DFT results

Task: estimate the r²SCAN+rVV10 result for La₄GeTe₂Se (P2/m, monoclinic).
Answer: C46 22.9 GPa

Q: What does r²SCAN give for Sn₂BaF₆ (C2/c, monoclinic)?
A: The C44 is 10.1 GPa, the C55 is 9.5 GPa, the C66 is 15.3 GPa, the C15 is 2.6 GPa, the C25 is -4.7 GPa and the C35 is 6.6 GPa.

Q: What does r²SCAN give for La₂C₂Se (C2/c, monoclinic)?
A: The C44 is 25.6 GPa, the C55 is 42.9 GPa, the C66 is 62.3 GPa, the C15 is -1.7 GPa, the C25 is -19.0 GPa and the C35 is 19.2 GPa.

Q: What does r²SCAN give for Sc2PdZn6 (C2/m)?
A: The C11 is 152 GPa, the C12 is 60.0 GPa, the C13 is 79.3 GPa, the C22 is 140 GPa, the C23 is 103 GPa and the C33 is 121 GPa.